1. TiCu2K2Te4 [C222]: r²SCAN+rVV10 atomic volume 28.7 Å³ per atom
2. PtV3Hf2 [R-3m], uniaxial strain ε = -0.75% along [0001]: PBEsol wavenumber of the lowest-lying optical phonon at the Brillouin zone centre (negative if imaginary) 114.6 cm⁻¹
3. LaNa2O6I [R-3], +2% equibiaxial strain in (11-20), other strain components zero: PBEsol wavenumber of the lowest-lying optical phonon at the Brillouin zone centre (negative if imaginary) 71.97 cm⁻¹, mean clamped-ion dielectric constant 3.734, orientationally averaged refractive index in the long-wavelength limit 1.932
4. NaTlZnCl4 [P21/m]: r²SCAN+rVV10 main component V_zz of the EFG tensor at Na -0.49 ×10²¹ V/m², asymmetry parameter of the electric field gradient at Na 0.61, modulus of the sodium nuclear quadrupole coupling e²Qq/h 1.22 MHz, highest zero-field quadrupole resonance frequency of the Na nuclei 0.648 MHz, main component V_zz of the EFG tensor at Tl -6.65 ×10²¹ V/m², asymmetry parameter of the electric field gradient at Tl 0.01
5. BeS [P4_2/mnm]: r2SCAN bulk modulus K 90 GPa [expt.: BeS (F-43m): bulk modulus = 105 GPa]
6. cubic ScH3: r2SCAN plasma energy ħω_p 2.65 eV, Fermi-surface rms average of v_F 2.93 ×10⁵ m/s, ρ_0 × λ 27.1 ×10⁻¹⁶ Ω m²
7. Al2PdMn(110) surface [P4/mmm], film 8.0 angstroms in thickness: PBEsol net spin moment 0.68 Bohr magnetons per atom
8. Au6CuCr [P4/mmm]: r2SCAN Cr 3d electron count per atom (filled states) 5.0, DOS-weighted average of E − E_F over occupied Cr 3d states -1.49 eV, Cu 3d electron count per atom (filled states) 9.8, DOS-weighted average of E − E_F over occupied Cu 3d states -2.31 eV, Au 5d electron count per atom (filled states) 9.7, DOS-weighted average of E − E_F over occupied Au 5d states -4.66 eV
9. ScNiBaSe3 [P-1]: r²SCAN+rVV10 shifted to the HSE06 gap index of refraction at 589 nm along a principal axis tilted 28° from a 2.52, refractive index n at 36° from [010] (λ = 589 nm) 2.81, refractive index n at 58° from [010] (λ = 589 nm) 3.22
10. InBiS3 [Pnma], tin replacing indium (Sn_{In}): HSE06 (remark: further charges may be stable) (+/-) transition level above the valence band 2.04 eV, (+/-) transition level below the conduction band 0.14 eV
11. SnCuPdIr [F-43m]: r2SCAN interband ε_2 at 3 eV 9.2, interband ε_2 at 5 eV 6.9
12. CuCs5PoO2 [P4/mmm]: HSE06 calculated direct band gap 1.82 eV, calculated fundamental gap including spin–orbit effects 1.77 eV, calculated lowest direct bandgap including spin-orbit interaction 1.80 eV
13. OsNa2F7 [P-1]: r2SCAN E_f -2.43 eV atom⁻¹
14. PtPd4Fe2 [Immm]: r2SCAN main component V_zz of the EFG tensor at Fe 3.02 ×10²¹ V/m², asymmetry parameter of the electric field gradient at Fe 0.51
15. CdNbI4 [C2/m]: r²SCAN+D3(BJ) atomic volume 33.8 Å³ per atom
16. Sc8RhSn2 [Immm]: r2SCAN electronic density of states N(E_F) with SO coupling 0.70 per eV per atom
17. CeY2In3Te6 [C2/m]: r²SCAN+rVV10 distance to the convex hull 33 meV/atom, cohesive energy of the solid 4.14 eV atom⁻¹, ρ_calc 5.79 g cm⁻³
18. VMgO3 [Cmcm], start: r²SCAN: G0W0 from r²SCAN fundamental gap from single-shot GW on top of r²SCAN 3.59 eV, smallest same-spin direct gap from G0W0 on top of r²SCAN 3.60 eV, energy separation between spin-up and spin-down conduction band edges from one-shot GW on r2SCAN 0.00 eV, exchange splitting of the valence band maximum from G₀W₀ on top of r²SCAN 0.00 eV
19. SmAsO4 [I41/a]: r2SCAN hole effective mass in the ab plane 3.6 m_0, c-axis hole mass m_h,c 6.9 m_0
20. ordered Cd0.5Hg0.5Se [P4/mmm]: PET-OMat-S (machine-learned potential) atomic volume 24.1 Å³ per atom
21. Ca2Rh4Ge3Sb [P-4m2]: r2SCAN main component V_zz of the EFG tensor at Ca 0.82 ×10²¹ V/m², asymmetry parameter of the electric field gradient at Ca 0.18, modulus of the calcium nuclear quadrupole coupling e²Qq/h 0.805 MHz, highest zero-field quadrupole resonance frequency of the Ca nuclei 0.172 MHz, main component V_zz of the EFG tensor at Sb -17.3 ×10²¹ V/m², asymmetry parameter of the electric field gradient at Sb 0.00
22. InBiSe3 [R3m], magnesium replacing indium (Mg_{In}), at the chemical potential limit most favorable to the defect: r²SCAN+rVV10 with HSE06 band edges formation energy (E_F = E_g/2) 0.31 eV
23. ZnMnC2O6 [R-3]: HSE06 calculated bandgap 5.16 eV
24. SnIn2ZnF6 [R-3]: r2SCAN B/G ratio 3.09, v_l 3.53 km s⁻¹, sound velocity v_T (shear mode) 1.68 km s⁻¹, Debye-averaged speed of sound 1.89 km s⁻¹, Debye characteristic temperature 223 K, minimum lattice thermal conductivity 0.60 W m-1 K-1
25. GaAg2Sc [P6_3/mmc]: r2SCAN minimum silver–gallium bond distance d_min 2.68 Å, minimum scandium–silver bond distance d_min 2.92 Å
26. AuLaBaSe2S [Cmcm]: r²SCAN+rVV10 shifted to the HSE06 gap long-wavelength refractive index 2.64, electronic part of the relative permittivity (ε_el) 6.99, optical constant n at 589 nm 2.90, long-wavelength refractive-index anisotropy 0.052, Δn(589 nm) 0.078, lowest photon energy with direct absorption coefficient α_dir ≥ 1 μm⁻¹ 2.45 eV
27. Pd2SeI2 [P4_12_12]: an optimally tuned hybrid (PBE-based, with a spin-orbit correction) calculated smallest vertical gap minus fundamental gap at the optimally tuned hybrid level 0.10 eV
28. Co5Ta4As5 [I-4], carbon replacing arsenic (C_{As}), 8g (0.09, 0.21, 0.75): HSE06 (+/0) donor level above the valence band 0.67 eV, (+/0) donor level below the conduction band 1.22 eV, (0/-) acceptor level above the valence band 1.41 eV, (0/-) acceptor level below the conduction band 0.48 eV
29. BiNb2O6F [Imma]: G0W0 from r²SCAN (with r²SCAN's spin-orbit coupling added) calculated E_g^dir (G0W0+SOC) 3.16 eV, calculated difference between the direct and fundamental band gaps (G0W0+SOC) 0.03 eV
30. AgCuHgSiTe4 [I-4]: r2SCAN atomic volume 29.7 Å³ per atom
31. GaGeAsSe [P3m1], valence-band holes: HSE06 with spin–orbit coupling Seebeck coefficient at 300 K and a carrier concentration of 1e+18 cm⁻³ 390 uV/K, Seebeck coefficient at 300 K and a carrier concentration of 1e+19 cm⁻³ 202 uV/K, Seebeck coefficient at 300 K and a carrier concentration of 1e+20 cm⁻³ 66 uV/K
32. F-43m CdS (110)/I-42d CdSnAs2 (110) interface: r²SCAN+rVV10 with dielectric-dependent hybrid r²SCAN band edges (remark: not checked against measurements) hole barrier from CdS into CdSnAs2 -1.59 eV, electron barrier from CdSnAs2 into CdS 0.83 eV